Task: estimate the r2SCAN+rVV10 result for C16H20MnN8O6 [No. 2].
Answer: mean Bader atomic volume of manganese 9.7 Å3, mean Bader atomic volume of carbon 8.9 Å3, mean Bader atomic volume of oxygen 16.6 Å3, mean Bader atomic volume of nitrogen 14.1 Å3 and mean Bader atomic volume of hydrogen 4.9 Å3